cubic EuPb<sub>3</sub> in Pm-3m, cubic by r²SCAN => permittivity at 633 nm (ε1) -28, permittivity at 633 nm (ε2) 19